DFT results

Zr$_5$Ge$_3$Si (No. 193)
functional: r2SCAN
volume-normalized absorption cross section of a small nanosphere in water (400–700 nm): 13 μm²/μm³
volume-normalized absorption cross section of a small nanosphere in water (700–1350 nm): 4.9 μm²/μm³

intermetallic Sc$_2$IrGa (No. 123)
functional: r2SCAN
volume-normalized absorption cross section of a small nanosphere in water (400–700 nm): 16 μm²/μm³
volume-normalized absorption cross section of a small nanosphere in water (700–1350 nm): 4.0 μm²/μm³

intermetallic Sr$_5$In$_2$Al$_3$Sn (No. 187)
functional: r2SCAN
volume-normalized absorption cross section of a small nanosphere in water (400–700 nm): 17 μm²/μm³
volume-normalized absorption cross section of a small nanosphere in water (700–1350 nm): 4.4 μm²/μm³

intermetallic TiPd$_4$Al$_5$ (No. 123)
functional: r2SCAN
volume-normalized absorption cross section of a small nanosphere in water (400–700 nm): 26 μm²/μm³
volume-normalized absorption cross section of a small nanosphere in water (700–1350 nm): 5.1 μm²/μm³

La$_2$PTe (No. 166)
functional: r2SCAN+rVV10
volume-normalized absorption cross section of a small nanosphere in water (400–700 nm): 7.5 μm²/μm³
volume-normalized absorption cross section of a small nanosphere in water (700–1350 nm): 17 μm²/μm³

ScMgZr2O (P4/mmm)
functional: r2SCAN
volume-normalized absorption cross section of a small nanosphere in water (400–700 nm): 17 μm²/μm³
volume-normalized absorption cross section of a small nanosphere in water (700–1350 nm): 6.4 μm²/μm³

Ag$_3$GeSe$_2$S$_2$ (No. 5)
functional: r2SCAN
volume-normalized absorption cross section of a small nanosphere in water (400–700 nm): 7.0 μm²/μm³
volume-normalized absorption cross section of a small nanosphere in water (700–1350 nm): 15 μm²/μm³

Cr2CoRh (Pmmm)
functional: r2SCAN
volume-normalized absorption cross section of a small nanosphere in water (400–700 nm): 10 μm²/μm³
volume-normalized absorption cross section of a small nanosphere in water (700–1350 nm): 4.5 μm²/μm³